Calculations on Mo2RuAl9 (P312, trigonal) with AM05 yield a unit cell volume (Z = 1) of 177.7 Å³.
Calculations on Rb3PdF5 (P4/mbm) with r²SCAN+rVV10 yield a unit cell volume (18 atoms) of 340.9 Å³ and a volume per atom of 18.94 Å³.
Calculations on SrVSbO6 (Cm) with vdW-DF2 yield a unit cell volume (Z = 2) of 274.5 Å³ and a volume per atom of 15.25 Å³.
With DFT-PBEsol, we obtain for Y4S5Te (C2/m, monoclinic) a unit cell volume (20 atoms) of 531.4 Å³ and a volume per atom of 26.57 Å³.
Calculations on Hf4Si3Ge (Pm, monoclinic) with DFT-r2SCAN yield a unit cell volume of 137.7 Å³ and a number of atoms in the cell of 8.
Calculations on MgZr2Mo (P4/mmm, tetragonal) with DFT-r2SCAN yield a unit cell volume (Z = 1) of 82.60 Å³.
With CHGNet 0.3.0 (machine-learned potential), we obtain for Ba2Ti2Co2As4O (I4/mmm, tetragonal) a unit cell volume (Z = 2) of 444.8 Å³.
Calculations on Ca2MnSeO6 (I4/m, tetragonal) with PET-OMat-S (machine-learned potential) (remark: not the ground state) yield a unit cell volume of 233.4 Å³, a number of atoms in the cell of 20 and a volume per atom of 11.67 Å³.
Calculations on Ba2AgN (R3m, rhombohedral) with WC yield a unit cell volume (hexagonal axes) of 332.0 Å³, a number of formula units Z of 3 and a volume per atom of 27.67 Å³.
With DFT-PBEsol, we obtain for rutile TaO2 (P42/mnm) a unit cell volume of 70.19 Å³ and a number of atoms in the cell of 6.
Calculations on gallium monoarsenide (Cmc21, orthorhombic) with DFT-r2SCAN yield a unit cell volume (Z = 4) of 182.0 Å³ and a volume per atom of 22.75 Å³.
Calculations on InLaPt4 (F-43m, cubic) with r²SCAN+SOC yield a unit cell volume of 454.8 Å³, a number of formula units Z of 4 and a volume per atom of 18.95 Å³.
With r²SCAN+rVV10, we obtain for La4SiSe2S (P2/m, monoclinic) a unit cell volume of 224.7 Å³ and a number of formula units Z of 1.
With PET-OMAD-S (machine-learned potential), we obtain for Ge2ZrSiN4 (I-4, tetragonal) a unit cell volume of 222.5 Å³ and a number of atoms in the cell of 16.
Calculations on SrTi2O5 (Cmmm, orthorhombic) with DFT-r2SCAN yield a unit cell volume (16 atoms) of 184.0 Å³.
With DFT-PBEsol, we obtain for Al2O3 (R3m) a unit cell volume (hexagonal axes) of 136.8 Å³ and a number of formula units Z of 3.
Calculations on ZrZn (P4/mmm) with DFT (LDA) yield a unit cell volume of 34.65 Å³ and a number of atoms in the cell of 2.
With DFT-r2SCAN, we obtain for AgBiSF2 (Cmcm, orthorhombic) a unit cell volume (20 atoms) of 394.3 Å³.
With DFT-PBEsol, we obtain for TaCu2 (Immm) a unit cell volume of 80.98 Å³ and a number of atoms in the cell of 6.
With r²SCAN+rVV10, we obtain for TiMnSnSb (P3m1) a unit cell volume (Z = 1) of 85.12 Å³.
Calculations on GaBP2 (R3m, rhombohedral) with DFT-r2SCAN yield a unit cell volume (hexagonal axes, Z = 3) of 190.1 Å³ and a volume per atom of 15.84 Å³.
With EAM (force field), we obtain for W4Mo (C2/m, monoclinic) a unit cell volume of 158.7 Å³, a number of formula units Z of 2 and a volume per atom of 15.87 Å³.
Calculations on InB5N6 (P3m1, trigonal) with r²SCAN+D3(BJ)-ATM+SOC yield a unit cell volume of 128.3 Å³ and a number of atoms in the cell of 12.
With MACE-MPA-0 (machine-learned potential), we obtain for FePt5 (P4/mmm) a unit cell volume of 91.12 Å³ and a number of formula units Z of 1.